First-principles data

According to r2SCAN+U, at 0 K, by one route, Li3MnF6 (P1, #1) has a spontaneous polarization of 33.0 μC/cm2.